Calculations on WTiCN in R3m (at 7.5 GPa) with DFT (r2SCAN) yield a lowest optical phonon frequency at Γ (imaginary shown as negative) of 180.5 1/cm.
With PBE0, we obtain for substitutional La on the Hf site complexed with substitutional Sr on the Hf site (LaHf–SrHf) in ordered Hf<sub>0.5</sub>Zr<sub>0.5</sub>O<sub>2</sub> in Pc (an ordered alloy) a binding energy E<sub>b</sub> ((La<sub>Hf</sub>–Sr<sub>Hf</sub>)[0] from La<sub>Hf</sub>[0] + Sr<sub>Hf</sub>[0], positive if bound) of 0.22 eV and a binding energy E<sub>b</sub> ((La<sub>Hf</sub>–Sr<sub>Hf</sub>)[3-] from La<sub>Hf</sub>[-] + Sr<sub>Hf</sub>[2-], positive if bound) of -0.44 eV.
With r2SCAN+rVV10 with HSE06 band edges, we obtain for Mg on Zn's site in Mg3ZnSe4 in P-43m (in the growth that favours it most) an energy of defect formation with the Fermi level at the gap centre of -0.08 eV.
Calculations on a (0 0 1) slab of NdPaC<sub>2</sub> in I4<sub>1</sub>/amd with DFT (r2SCAN) yield an electron work function of 3.0 eV.
With a photodiode's simulation (drift-diffusion, with G0W0's gap and AMSET on r2SCAN's bands), we obtain for spinel cadmium aluminate (wavelength: 213, thickness: 1000, diameter: 30, bias: 2, gap: G0W0, bands: semilocal) a photodiode 3 dB bandwidth of 30.70 GHz, a QE (λ = 213 nm) of 100 %, a bandwidth-efficiency product (BEP) of 30.69 GHz and a J<sub>sat</sub> of 4740.5 A/cm².
With DFT (r2SCAN), we obtain for TiGaAl<sub>4</sub> in Cmc2<sub>1</sub> a partial DOS of Ti 3d states at E<sub>F</sub> per eV and Ti atom of 1.38, a partial DOS of Ga 4s states at E<sub>F</sub> per eV and Ga atom of 0.039, a partial DOS of Ga 4p states at E<sub>F</sub> per eV and Ga atom of 0.22 and a partial DOS of Al 3p states at E<sub>F</sub> per eV and Al atom of 0.20.
Calculations on Ca<sub>2</sub>AuZn<sub>3</sub> in Fmmm with DFT (r2SCAN) yield a Fermi-level DOS including spin-orbit effects of 0.45 per eV per atom.
With PET-OMAD-S (machine-learned potential), we obtain for substitutional Sb on the Ge site (SbGe) in GeSi<sub>6</sub>C in Amm2 (1 in 4) a ΔE<sub>sub</sub> of 0.9 eV.
With r2SCAN with HSE06 band edges, we obtain for substitutional F on the O site (FO) in AgCu<sub>3</sub>O<sub>2</sub> in R-3m (in the growth that favours it most) an energy of defect formation with the Fermi level at the gap centre of 1.71 eV.
Calculations on the (210) surface of Sr2Ca2SbAsO in I4mm (ending in Sr2Ca2SbAsO over Sr2Ca2SbAsO) with r2SCAN+rVV10 yield an energy of filled surface states above the top of the valence band of 0.57 eV, an offset of the empty surface band minimum below the bulk CBM of 0.41 eV and a direction-averaged surface stress (tensile positive) of 0.1 N/m.
Calculations on B<sub>2</sub>AsN in P-4m2 (+1.5% biaxial strain in the (001) plane) with MACE-MPA-0 (machine-learned potential) (remark: doubtful: it relaxed to a cell whose proportions differ from the given one's by over 8%; without LO-TO splitting) yield a highest phonon wavenumber at q = 0 (without LO–TO splitting) of 770 1/cm.
Calculations on substitutional Se on the P site (SeP) in Cu<sub>4</sub>SiP<sub>8</sub> in I4<sub>1</sub>/a (site 16f at 0.09 0.14 0.37, in the growth that favours it most) with r2SCAN with HSE06 band edges yield an E<sub>f</sub>(q = +1, E<sub>F</sub> = E<sub>VBM</sub>) of 0.11 eV, an E<sub>f</sub>(q = 0, E<sub>F</sub> = E<sub>VBM</sub>) of 1.43 eV and an E<sub>f</sub>(q = -1, E<sub>F</sub> = E<sub>VBM</sub>) of 2.98 eV.
Calculations on SrTi2Nb2O6 in P4/mmm with r2SCAN+U yield a C<sub>11</sub> of 408 GPa, a C<sub>12</sub> of 108 GPa, a C<sub>13</sub> of 104 GPa, a C<sub>33</sub> of 318 GPa, a C<sub>44</sub> of 74.5 GPa and a C<sub>66</sub> of 115 GPa.
Calculations on CdPa2PuO8 in I-4m2 with DFT (r2SCAN) yield a formation energy relative to the convex hull of 0.0 meV/atom, a cohesive energy per atom of 6.71 eV per atom and a crystal density of 10.09 g/cm^3.
Calculations on Y<sub>2</sub>MgIr<sub>5</sub>B<sub>2</sub> in P4/mbm with DFT (r2SCAN) yield a color coordinate L* of 78, an a* coordinate in CIELAB color space of -2, a b* coordinate in CIELAB colour space of 2 and a CIELAB chroma C* of 3.
Calculations on Sc<sub>3</sub>Pd<sub>5</sub>Zn in P6<sub>3</sub>/mcm with DFT (r2SCAN) yield an occupation n_3d per Sc atom of 1.7, an E<sub>F</sub>-referenced center of mass of the occupied Sc 3d partial DOS of -2.74 eV, an occupation n_4d per Pd atom of 9.3, an E<sub>F</sub>-referenced center of mass of the occupied Pd 4d partial DOS of -3.46 eV, an occupation n_3d per Zn atom of 10 and an E<sub>F</sub>-referenced center of mass of the occupied Zn 3d partial DOS of -7.34 eV.
With DFT (r2SCAN), we obtain for CoNi3 in Pmm2 a volume-normalized absorption cross section of a small nanosphere in water (400–700 nm) of 12 μm²/μm³ and a volume-normalized absorption cross section of a small nanosphere in water (700–1350 nm) of 3.4 μm²/μm³.
Calculations on W<sub>2</sub>Ru<sub>2</sub>CuAl<sub>3</sub> in P4mm with DFT (PBEsol) yield a C33 of 291.0 GPa, a C44 of 96.01 GPa, a VRH Poisson's ratio of 0.319, a v<sub>L</sub> (polycrystal) of 5.264 km/s, a v<sub>t</sub> (polycrystal) of 2.714 km/s and a Debye temperature Θ<sub>D</sub> from the average sound velocity of 372.2 K.
Calculations on P-6m2 WN(10-12) on I-42d AgInS2(110) with r2SCAN+rVV10 with HSE06 band edges (remark: this method failed a lab check: a barrier's change between two metals on one substrate) yield an electron injection barrier of -0.24 eV and a hole injection barrier of 1.69 eV.
With hybrid DFT (HSE06), we obtain for substitutional C on the O site complexed with substitutional Cl on the O site (CO–ClO) in monoclinic zirconia in P2<sub>1</sub>/c (remark: the host may rearrange around C_O–Cl_O(+7); C_O–Cl_O(+7) may not be converged; a level of C_O–Cl_O may be missing) a total magnetisation (charge state +7) of 0 μB.
Calculations on BiRuO<sub>5</sub> in P1 with r2SCAN+rVV10 yield an occupation n_2p per O atom of 4.7 and an occupied O 2p band center relative to the valence band maximum of -3.59 eV.
Calculations on the ScAs(100)/LaMg<sub>2</sub>(100) interface with r2SCAN+rVV10 yield an interface separation energy of 1.34 J m-2, a shortest interatomic distance across the interface of 2.70 angstrom and a ΔΦ (ScAs relative to LaMg<sub>2</sub>) of 0.81 eV.
With r2SCAN+rVV10, we obtain for the Cu<sub>2</sub>CdGeTe<sub>4</sub>(001)/tetragonal GeO<sub>2</sub>(100) interface an interface separation energy of 0.44 J m-2, a shortest interatomic distance across the interface of 2.12 angstrom and a potential step due to the interface dipole of -0.94 eV.
Calculations on AsOF in Cc with r2SCAN+rVV10 shifted to the HSE06 gap yield an index of refraction at 589 nm along a principal axis tilted 7° from a of 1.74, a n (E ∥ b, λ = 589 nm) of 1.74 and a refractive index at 589 nm for light polarized nearly perpendicular to the ab plane of 1.85.